Computed values

formula; space group; functional; result
La-Pd-Pt-Ga compound LaPdPtGa2; P4/nmm, No. 129; r2SCAN meta-GGA; "unscreened Drude plasma energy 4.37 eV; minimum Drude plasma frequency over polarization directions 2.58 eV; ħω of the lowest plasmon 13.28 eV; Q_LSP (−ε′/ε″) at 633 nm 0.56; solar-weighted absorptance of an optically thick sample 37 %; T_lum (film thickness 10 nm) 36 %"
Ta-W-Mo compound TaW2Mo; Pmmm, No. 47; r2SCAN meta-GGA; "unscreened Drude plasma energy 6.97 eV; minimum Drude plasma frequency over polarization directions 6.75 eV; ħω of the lowest plasmon 15.38 eV; Q_LSP (−ε′/ε″) at 633 nm 0.10; solar-weighted absorptance of an optically thick sample 36 %; T_lum (film thickness 10 nm) 20 %"
Y5ScAg6; Cmmm; r2SCAN meta-GGA; "unscreened Drude plasma energy 4.61 eV; ħω of the lowest plasmon 11.38 eV; Q_LSP (−ε′/ε″) at 633 nm 0.60; solar-weighted absorptance of an optically thick sample 39 %; T_lum (film thickness 10 nm) 53 %; bandwidth of hyperbolic dispersion 0.00 eV"
indium telluride (In3Te4); C2/m, No. 12; r²SCAN+rVV10; "unscreened Drude plasma energy 2.69 eV; minimum Drude plasma frequency over polarization directions 1.56 eV; ħω of the lowest plasmon 14.39 eV; solar-weighted absorptance of an optically thick sample 58 %; T_lum (film thickness 10 nm) 35 %; bandwidth of hyperbolic dispersion 0.08 eV"